DFT results

formula, symmetry, method, result
AuPb, P63/mmc, DFT (r2SCAN), conventional cell volume (Z = 2) 101.8 Å³
MnCrF7, C2, r²SCAN+U+rVV10, volume of the unit cell 401.8 Å³; number of atoms in the cell 36; volume per atom 11.16 Å³
CuFe2Ge, F-43m, DFT (r2SCAN), cell volume V (Z = 4) 196.5 Å³
Ir2Ti, Cmmm, DFT-PBEsol, unit-cell volume 171.6 Å³; number of formula units Z 4
Sr4Zn, I4/m, PET-MAD-S 1.6 (machine-learned potential), unit cell volume 449.3 Å³; number of formula units Z 2
MnSe2, Pa-3, PET-OMat-S (machine-learned potential), volume of the unit cell (12 atoms) 196.9 Å³
K2O4PuSr, P2/m, r²SCAN+U, volume of the conventional unit cell (Z = 1) 139.4 Å³
KUF6, R-3, PET-OMat-S (machine-learned potential), volume of the unit cell (hexagonal axes) 434.9 Å³; number of atoms in the cell 24